BaNbRhAs2 (barium niobium rhodium arsenide) (space group I-4m2) | r²SCAN | E_hull 25 meV per atom | cohesive energy 4.86 eV atom⁻¹ | Fermi-level density of states 0.57 per eV per atom | bare linear specific-heat coefficient γ_b 6.65 mJ/(mol K²) | calculated density 7.03 g/cc